DFT results

According to r2SCAN+rVV10, TlMnSbSe3 in P2_1/m has an electric field gradient (EFG) Vzz at antimony nuclei of -8.74 ×10²¹ V/m², an electric field gradient asymmetry η at the antimony nucleus of 0.02, a Sb quadrupolar coupling magnitude of 115 MHz and a frequency of the uppermost Sb NQR line of 34.4 MHz.